Computed values

According to r2SCAN+U, CuO2Pt (Pmna) (temperature: 300) (remark: without scattering by spins) has a largest principal value of the r2SCAN+U BTE lattice thermal conductivity tensor at 300 K of 56.63 W m⁻¹ K⁻¹, a κl,avg (300 K, isotopically pure, BTE, r²SCAN+U) of 52.48 W m⁻¹ K⁻¹, a lattice thermal conductivity along the a axis at 300 K from the Boltzmann transport equation with r2SCAN+U of 56.63 W m⁻¹ K⁻¹, a b-axis κL at 300 K from the phonon BTE with r2SCAN+U of 41.65 W m⁻¹ K⁻¹ and a phonon thermal conductivity in the c direction at 300 K from the BTE with r2SCAN+U force constants of 55.71 W m⁻¹ K⁻¹.

According to r2SCAN+U, CuGd3O6 (R-3) (temperature: 300) (remark: without scattering by spins) has a largest principal value of the r2SCAN+U BTE lattice thermal conductivity tensor at 300 K of 6.60 W m⁻¹ K⁻¹, a κl,avg (300 K, isotopically pure, BTE, r²SCAN+U) of 6.06 W m⁻¹ K⁻¹, a lattice thermal conductivity along the a axis at 300 K from the Boltzmann transport equation with r2SCAN+U of 6.60 W m⁻¹ K⁻¹, a b-axis κL at 300 K from the phonon BTE with r2SCAN+U of 6.60 W m⁻¹ K⁻¹ and a phonon thermal conductivity in the c direction at 300 K from the BTE with r2SCAN+U force constants of 4.87 W m⁻¹ K⁻¹.